We ran HSE06+SOC on electron transport in HgC4N2H4Cl2 (space group C2/m, monoclinic) and found that its S at carrier concentration 1e+18 cm⁻³ and T = 600 K is -652 μV/K, its S at carrier concentration 1e+19 cm⁻³ and T = 600 K is -454 μV/K, its S at carrier concentration 1e+20 cm⁻³ and T = 600 K is -260 μV/K and its S at carrier concentration 1e+21 cm⁻³ and T = 600 K is -92 μV/K. We ran r2SCAN+U+rVV10 on Ni(O2)Cl (space group P-1) and found that its unscreened plasma frequency is 0.72 eV, its √⟨v_F²⟩ is 0.90 ×10⁵ m/s, its electrical resistivity times electron MFP is 92.2 ×10⁻¹⁶ Ω m², its lowest Drude plasma frequency is 0.47 eV, its largest intraband plasma frequency is 0.99 eV and its resistivity scaling figure of merit ρλ for the best axis is 54.5 ×10⁻¹⁶ Ω m². When KPdIrO6 (space group P312, trigonal) is calculated with DFT-r2SCAN, the net magnetization is 0.22 μ_B/atom. We ran PET-OMat-S (machine-learned potential) on Zr2Ni2AlSb (space group I-42d, tetragonal) and found that its V/N is 18.4 Å³ per atom. When Ti5C4O (space group R-3m, rhombohedral) is calculated with DFT-r2SCAN, the optical absorption per unit volume of a small spherical particle in water between 400 and 700 nm is 12 μm²/μm³ and the optical absorption per unit volume of a small spherical particle in water between 700 and 1350 nm is 9.9 μm²/μm³. We ran r2SCAN+rVV10 shifted to the HSE06 gap on K2ThSnTe4 (space group P2/m, monoclinic) and found that its RI at 589 nm (close to the ab-plane normal) is 2.84, its b-axis refractive index at 589 nm is 3.66 and its RI at 589 nm (vibration direction 3° from a) is 3.94. When H_i in LaHPo (space group P-6m2, hexagonal) is calculated with r2SCAN with HSE06 band edges, the ε(+/-) − E_v is 1.60 eV and the E_c − ε(+/-) is 0.63 eV. We ran r2SCAN with HSE06 band edges on Si_N in beta-NbON (remark: further charges may be stable) and found that its ε(3+/2+) − E_v is 2.39 eV.